Computed values

Formula; Space group; Method; Result
tetragonal Sr2Si3Al5; P-4m2; PET-MAD-S 1.6 (machine-learned potential); "shear modulus (Hill average) 29.41 GPa; Young's modulus (Hill average) 76.61 GPa; elastic constant C11 94.13 GPa; elastic constant C12 46.70 GPa; elastic constant C13 46.50 GPa; elastic constant C33 117.1 GPa"
rhombohedral Co2AuSi4; R-3m; r2SCAN; "shear modulus 50.6 GPa; Young's modulus 137 GPa; Poisson ratio 0.36; density 7.35 g/cm³; hydrostatic bulk modulus 162 GPa; universal anisotropy index 2.4"